Simulation summary

orthorhombic Mn3FeZn2Al2 intermetallic (Fmmm) | MACE-MPA-0 (machine-learned potential) | unit cell volume: 422.1 Å³ | number of atoms in the cell: 32 | volume per atom: 13.19 Å³
tetragonal Cs2K2OAt2 (I4/mmm) | SG4 | volume of the unit cell: 585.9 Å³ | number of atoms in the cell: 14 | volume per atom: 41.85 Å³
vanadium(IV) oxide(R) | r2SCAN | unit-cell volume (Z = 2): 58.34 Å³
cubic RbKS (rubidium potassium sulfide) (P-43m) | r2SCAN | cell volume V (Z = 4): 437.4 Å³
monoclinic AgHg2InSe2S2 (Cm) | PET-OMat-S (machine-learned potential) | volume of the conventional unit cell: 448.1 Å³ | number of formula units Z: 2
trigonal CsNaNbBr6 (cesium sodium niobium bromide) (P-31c) | r2SCAN+rVV10 | volume of the conventional unit cell (18 atoms): 697.1 Å³ | volume per atom: 38.73 Å³
trigonal Na2MgO2 (sodium magnesium oxide) (P-3m1) | PBE | volume of the conventional unit cell (Z = 1): 75.70 Å³
orthorhombic PrCo5P3 (praseodymium cobalt phosphide) (Cmcm) | PBE | unit cell volume (36 atoms): 471.6 Å³